r2SCAN+rVV10 gives an As2 S1 Te2(100) slab (C2/m) a surface energy σ of 0.19 J/m².
GGA-PBEsol gives the (001) surface of NiBi2O6 (P42/mnm) (4.9 Å film) a surface energy σ of 1.25 J/m².
r2SCAN+rVV10 predicts that a Gd1 Si3 Zn1(151) slab (Cmmm) (remark: perhaps lowered by a distortion) has a surface energy σ of 0.74 J/m².
r²SCAN gives a Cu1 S2 Y1(100) slab (Pnma) (6.6 Å slab) a surface energy σ of 0.61 J/m².
r2SCAN+rVV10 gives an As2 I2 Mg1(0001) slab (R-3m) a surface energy σ of 0.12 J/m².
r²SCAN predicts that the (010) surface of orthorhombic ZnSiN2 (Pna21) (ending in N over ZnSi) has a surface energy σ of 2.24 J/m².
r2SCAN+rVV10 gives a C1 Mg1 N2(001) slab (Cmcm) a surface energy σ of 1.56 J/m².
r²SCAN gives a Mn1 Te1(331) slab (F-43m) (remark: may be polar) a surface energy σ of 0.48 J/m².
r²SCAN predicts that the (010) surface of Bi3AsSe3 (P21/m) (6.3 Å film) has a surface energy σ of 0.52 J/m².
r²SCAN gives a Mg15 Se11 Te4(11-21) slab (P3m1) a surface energy σ of 0.50 J/m².
GGA-PBEsol gives the (100) surface of MoRu2Ni (Imm2) (8.1 Å film) a surface energy σ of 3.05 J/m².
r²SCAN predicts that the (11-20) surface of NiAs-type TiSe (P63/mmc) (5.0 Å film) has a surface energy σ of 0.93 J/m².
r²SCAN gives a Ca3 O7 Si2(001) slab (P21/c) a surface energy σ of 0.96 J/m².
r2SCAN+SOC gives a Ge1 Mo5 Nb6(001) slab (Immm) (13.5 Å slab) (remark: doubtful: it includes the strain energy of another functional's geometry) a surface energy σ of 2.90 J/m².
r²SCAN gives an Au4 Cd1 Pd4(411) slab (I4/mmm) a surface energy σ of 1.28 J/m².
r2SCAN+rVV10 predicts that an orthorhombic CaHfO3(010) slab has a surface energy σ of 1.58 J/m².
HISS gives a Cs1 P2 Rb1 Zn2(11-20) slab (P-3m1) (6.1 Å slab) (remark: doubtful: it includes the strain energy of another functional's geometry) a surface energy σ of 0.44 J/m².
r²SCAN predicts that a Bi2 O6 W1(131) slab (Pca21) (remark: may be polar) has a surface energy σ of 1.08 J/m².
r²SCAN predicts that a C1 Nb2 O24 P6 Sn1(10-14) slab (R3) has a surface energy σ of 1.03 J/m².
r²SCAN gives a Ca2 Mn1 Pt3(0001) slab (R-3m) (top layer a half layer of Mn, then Ca) a surface energy σ of 1.27 J/m².
optPBE-vdW predicts that a Co3 Ru1(11-20) slab (P-6m2) (7.7 Å slab) (remark: doubtful: it includes the strain energy of another functional's geometry) has a surface energy σ of 2.66 J/m².
r²SCAN predicts that an Al1 Pt6 Sn1(211) slab (Fm-3m) has a surface energy σ of 1.80 J/m².
r²SCAN gives a B2 Mo1 O6(001) slab (P1) a surface energy σ of 0.36 J/m².
r2SCAN+rVV10 predicts that a S1 Se2 Y4(0001) slab (R-3m) (top layer Y, then Se) has a surface energy σ of 1.28 J/m².
r²SCAN predicts that a Ba1 Ca2 N4 O1 Zn4(01-18) slab (R-3m) has a surface energy σ of 0.66 J/m².
r²SCAN gives a Cu1 Fe1 Ge2 Mn1(001) slab (Pmma) (top layer a half layer of Cu, then Fe) a surface energy σ of 1.41 J/m².
r²SCAN gives the (10-12) surface of Ca2Th3Ge3C (P63/mcm) a surface energy σ of 1.11 J/m².
r2SCAN+rVV10 gives a Ba1 F1 Se1(110) slab (C2/m) (top layer Ba, then F) a surface energy σ of 0.56 J/m².
r²SCAN predicts that the (111) surface of HfWTc2 (Fm-3m) has a surface energy σ of 3.26 J/m².
r²SCAN predicts that the (11-20) surface of Cd2SeS (P3m1) has a surface energy σ of 0.36 J/m².
GGA-PBEsol predicts that a La1 Sb2 Ti1(100) slab (P4/nmm) (12.7 Å slab) has a surface energy σ of 1.16 J/m².
r²SCAN predicts that a Ge1 La2 S1(105) slab (I41/amd) has a surface energy σ of 0.86 J/m².